rubidium hexatitanate (Rb2Ti6O13) in C2/m, No. 12
functional: r²SCAN
volume of the conventional unit cell (Z = 4): 1300 Å³

Sn2Cd3SeTe4 in I4mm, No. 107
functional: r2SCAN+SOC
volume of the conventional unit cell: 576.3 Å³
number of formula units Z: 2
volume per atom: 28.82 Å³

MoNbSe4 in Pmmn, No. 59
functional: PBE+D3(BJ)
volume of the conventional unit cell: 243.6 Å³
number of formula units Z: 2

SnAgTeI in P3m1, No. 156
functional: r²SCAN
volume of the conventional unit cell: 137.6 Å³
number of formula units Z: 1
volume per atom: 34.41 Å³

O3-MoLiO2
functional: r²SCAN
volume of the conventional unit cell (hexagonal axes): 106.7 Å³
number of atoms in the cell: 12

Ag2Mo5 in C2/m, No. 12
functional: r²SCAN
volume of the conventional unit cell: 225.4 Å³
number of atoms in the cell: 14
volume per atom: 16.10 Å³

SnTl2Co8Sr3 in Pnnm, No. 58
functional: PBE
volume of the conventional unit cell: 557.5 Å³
number of atoms in the cell: 28

VAg2LiO4 in Pmn21, No. 31
functional: PBE+U
volume of the conventional unit cell (16 atoms): 222.1 Å³

α-quartz silica
functional: r²SCAN
volume of the conventional unit cell: 113.9 Å³
number of atoms in the cell: 9

FeCsOSe in P41, No. 76
functional: r²SCAN
volume of the conventional unit cell (Z = 4): 417.8 Å³

GeBiSbTe4 in I-4m2, No. 119
functional: vdW-DF-C09
volume of the conventional unit cell (14 atoms): 455.8 Å³

C22H2F10O2S3 in P-1, No. 2
functional: rVV10
volume of the conventional unit cell (78 atoms): 970.9 Å³